DFT-r2SCAN predicts that YPtAu<sub>2</sub> (I4/mmm) has a shortest Au–Au bond length of 2.91 Å and a minimum yttrium–platinum bond distance d<sub>min</sub> of 2.91 Å.

DFT-r2SCAN predicts that Ni5Al2 (Cccm) has a shortest Ni–Ni bond length of 2.41 Å and a minimum nickel–aluminum bond distance d<sub>min</sub> of 2.43 Å.

r²SCAN+U predicts that elpasolite Cs<sub>2</sub>NaPuCl<sub>6</sub> has a minimum plutonium–chlorine bond distance d<sub>min</sub> of 2.71 Å, a minimum sodium–chlorine bond distance d<sub>min</sub> of 2.74 Å and a minimum cesium–chlorine bond distance d<sub>min</sub> of 3.85 Å.

DFT-r2SCAN gives Nd(OH)Se (P2<sub>1</sub>/m) a minimum oxygen–hydrogen bond distance d<sub>min</sub> of 0.97 Å, a minimum neodymium–oxygen bond distance d<sub>min</sub> of 2.44 Å and a minimum hydrogen–selenium bond distance d<sub>min</sub> of 2.91 Å.